formula, symmetry, theory, remark, result
ordered Mg₀.₂Cd₀.₈O, Cm, PET-OMAD-S+D3(BJ) (machine-learned potential), -, conventional cell volume (20 atoms) 298.1 Å³; volume per atom 14.90 Å³
MgHg₃S₄, Amm2, PBE, doubtful, conventional cell volume 413.6 Å³; number of formula units Z 2
WTiNb₂O₈, Cm, PET-OMat-S (machine-learned potential), -, conventional cell volume (Z = 2) 328.1 Å³; volume per atom 13.67 Å³
SrCa3Al3Si5, P3m1, r2SCAN, -, conventional cell volume 269.4 Å³; number of atoms in the cell 12
Li₈TlBi₂InO₁₂, P2, r2SCAN, -, conventional cell volume 253.2 Å³; number of formula units Z 1; volume per atom 10.55 Å³
Y₂Ni₁₇, P6₃/mmc, r2SCAN, -, conventional cell volume (Z = 2) 465.5 Å³
AuSn₃Sb, P2₁/c, PBEsol, -, conventional cell volume 533.6 Å³; number of atoms in the cell 20
CaCu₂P₂, I4/mmm, r2SCAN+rVV10, -, conventional cell volume 153.6 Å³; number of formula units Z 2
Hg₃ZnSe₄, I-42m, PBEsol, -, conventional cell volume 432.5 Å³; number of formula units Z 2
LaAlS₃, R-3c, HSE06, -, "conventional cell volume (hexagonal axes, Z = 6) 608.6 Å³"
SrCaNCl, R3m, r2SCAN+rVV10, -, "conventional cell volume (hexagonal axes, 12 atoms) 247.3 Å³"
PaB₂C, I4₁/amd, r2SCAN, -, conventional cell volume 182.2 Å³; number of atoms in the cell 16
CdBAsO5, P3121, MACE-MPA-0 (machine-learned potential), -, conventional cell volume 280.8 Å³; number of formula units Z 3; volume per atom 11.70 Å³
HfIn₂Ga, I-4m2, HISS, -, conventional cell volume (Z = 2) 162.4 Å³
B20 OsSi, -, r2SCAN+D3, -, conventional cell volume (Z = 4) 106.2 Å³
β-MoSi2, P6222, PBE, -, conventional cell volume (9 atoms) 121.9 Å³